{"formula": "Ge₃P₄", "sg": "P6₃/m, hexagonal", "xc": "LDA", "unit cell volume [Å³]": 314.0, "number of formula units Z": 2}
{"formula": "HfCuPb", "sg": "Pnma, orthorhombic", "xc": "PET-OMat-S (machine-learned potential)", "cell volume V (Z = 4) [Å³]": 238.2}
{"formula": "Cd2AsCl", "sg": "P3m1", "xc": "MACE-MPA-0 (machine-learned potential)", "remark": "doubtful: it relaxed to a cell whose proportions differ from the given one's by over 8%", "volume of the unit cell (Z = 1) [Å³]": 127.6}
{"formula": "HfZr3O8", "sg": "Pmm2", "xc": "SevenNet-l3i5 (machine-learned potential)", "cell volume [Å³]": 259.7, "number of atoms in the cell": 12}
{"formula": "Fr₂NaAcCl₆", "sg": "Fm3̄m, cubic", "xc": "HSE06", "unit cell volume [Å³]": 1446, "number of atoms in the cell": 40, "volume per atom [Å³]": 36.16}
{"formula": "Ge₄SSe₃", "sg": "Imma, orthorhombic", "xc": "SevenNet-l3i5 (machine-learned potential)", "cell volume (32 atoms) [Å³]": 735.4}
{"formula": "GaAl₂As₂Sb", "sg": "I4̄m2, tetragonal", "xc": "PBEsol", "unit cell volume (Z = 2) [Å³]": 297.7}
{"formula": "Na2(BF4)F", "sg": "I41/amd", "xc": "r2SCAN", "volume of the conventional unit cell [Å³]": 423.7, "number of atoms in the cell": 32}
{"formula": "LuPb", "sg": "Cmcm, orthorhombic", "xc": "HSE06", "unit cell volume [Å³]": 222.0, "number of atoms in the cell": 8}
{"formula": "SrAuZnGe₂", "sg": "I4̄m2, tetragonal", "xc": "r2SCAN", "unit cell volume [Å³]": 207.0, "number of formula units Z": 2, "volume per atom [Å³]": 20.70}
{"formula": "Ge3O5", "sg": "Pbca", "xc": "r2SCAN", "cell volume V (64 atoms) [Å³]": 705.9}
{"formula": "MgSb₂F₈", "sg": "C2/m, monoclinic", "xc": "PET-MAD-S 1.6+D3(BJ) (machine-learned potential)", "cell volume (22 atoms) [Å³]": 306.5}
{"formula": "Ba₂Zn", "sg": "I4/mmm, tetragonal", "xc": "r2SCAN", "cell volume [Å³]": 261.9, "number of formula units Z": 2}
{"formula": "CrNi2AuN", "sg": "P4/mmm", "xc": "PBEsol", "remark": "not the ground state", "unit cell volume [Å³]": 56.13, "number of formula units Z": 1, "volume per atom [Å³]": 11.23}
{"formula": "CaLa₃Mg₅", "sg": "R3̄, rhombohedral", "xc": "r2SCAN", "volume of the conventional unit cell (hexagonal axes, Z = 6) [Å³]": 1652, "volume per atom [Å³]": 30.59}
{"formula": "Au₂CdGeS₃Te", "sg": "Cm, monoclinic", "xc": "PBEsol", "volume of the conventional unit cell [Å³]": 379.0, "number of atoms in the cell": 16}
{"formula": "nickel monoaluminide", "sg": "Pnma, orthorhombic", "xc": "PET-OMat-S (machine-learned potential)", "conventional cell volume (Z = 4) [Å³]": 97.86}
{"formula": "Ga₂AlAsTe₃", "sg": "Cm, monoclinic", "xc": "r²SCAN+rVV10", "cell volume (Z = 2) [Å³]": 398.3, "volume per atom [Å³]": 28.45}
{"formula": "RuIrO₄", "sg": "Cmmm, orthorhombic", "xc": "r2SCAN", "unit-cell volume (Z = 2) [Å³]": 126.0}
{"formula": "K2AgNbS4", "sg": "Fddd", "xc": "r2SCAN", "unit cell volume [Å³]": 1791, "number of formula units Z": 8, "volume per atom [Å³]": 27.98}
{"formula": "La2Pt4Sn3Bi", "sg": "P-4m2", "xc": "r2SCAN", "conventional cell volume (Z = 1) [Å³]": 234.2}
{"formula": "La₂Y₆Ge₃Se₅", "sg": "R3̄m, rhombohedral", "xc": "PBEsol", "volume of the unit cell (hexagonal axes, Z = 3) [Å³]": 1203}
{"formula": "TlGa₃Al₂P₆", "sg": "P3m1, trigonal", "xc": "HISS", "unit cell volume [Å³]": 253.2, "number of formula units Z": 1}
{"formula": "Na2CaTaAs3", "sg": "Pnma", "xc": "r2SCAN", "conventional cell volume [Å³]": 739.2, "number of formula units Z": 4}
{"formula": "Sn₃Ge₂Si₇", "sg": "Cm, monoclinic", "xc": "GFN1-xTB (tight binding)", "conventional cell volume (Z = 2) [Å³]": 581.5}
{"formula": "Cd₃SbBr₃", "sg": "Pm, monoclinic", "xc": "PBEsol", "cell volume [Å³]": 254.6, "number of formula units Z": 1}
{"formula": "PbAlO(BO₃)", "sg": "Pnma, orthorhombic", "xc": "r2SCAN", "volume of the unit cell (28 atoms) [Å³]": 324.8, "volume per atom [Å³]": 11.60}
{"formula": "Cs5P5Se12", "sg": "P-4", "xc": "vdW-DF2", "conventional cell volume [Å³]": 1624, "number of atoms in the cell": 44}
{"formula": "Mg₃Y₃RhAgCu", "sg": "P6̄, hexagonal", "xc": "PBEsol", "unit-cell volume (Z = 1) [Å³]": 190.7}
{"formula": "Pd₆AuZn₂", "sg": "Fmmm, orthorhombic", "xc": "r2SCAN", "unit cell volume (Z = 4) [Å³]": 534.2, "volume per atom [Å³]": 14.84}
{"formula": "CaMg₂Cu", "sg": "Cmcm, orthorhombic", "xc": "r2SCAN", "unit cell volume [Å³]": 365.8, "number of formula units Z": 4}
{"formula": "B₃Al₂P₄As", "sg": "R3m, rhombohedral", "xc": "r²SCAN+D4", "unit cell volume (hexagonal axes) [Å³]": 456.8, "number of formula units Z": 3, "volume per atom [Å³]": 15.23}